r²SCAN+rVV10 predicts that NaLiNbBr6 [P-31c] has a Li quadrupolar coupling magnitude of 0.011 MHz, a highest pure quadrupole resonance frequency of lithium of 0.006 MHz, an electric field gradient Vzz at Nb of 13.3 ×10²¹ V/m², an EFG asymmetry (Nb) of 0.07, a Nb quadrupolar coupling magnitude of 103 MHz and a highest pure quadrupole resonance frequency of niobium of 17.2 MHz. DFT (r2SCAN) gives tetragonal TiTaNb₂ [P4/mmm, #123] a Ta quadrupolar coupling magnitude of 171 MHz, a highest pure quadrupole resonance frequency of tantalum of 36.6 MHz, an electric field gradient Vzz at Nb of -0.29 ×10²¹ V/m², an EFG asymmetry (Nb) of 0.00, a Nb quadrupolar coupling magnitude of 2.21 MHz and a highest pure quadrupole resonance frequency of niobium of 0.368 MHz. DFT (r2SCAN) gives tetragonal Lu₂Pd₂In [P4/mbm, #127] a Pd quadrupolar coupling magnitude of 189 MHz, a highest pure quadrupole resonance frequency of palladium of 56.5 MHz, an electric field gradient Vzz at In of 10.3 ×10²¹ V/m², an EFG asymmetry (In) of 0.00, an In quadrupolar coupling magnitude of 193 MHz and a highest pure quadrupole resonance frequency of indium of 32.1 MHz. DFT (r2SCAN) predicts that HfNbSi [Pnma] has a Nb quadrupolar coupling magnitude of 16.4 MHz, a highest pure quadrupole resonance frequency of niobium of 2.57 MHz, an electric field gradient Vzz at Si of -1.94 ×10²¹ V/m² and an EFG asymmetry (Si) of 0.39.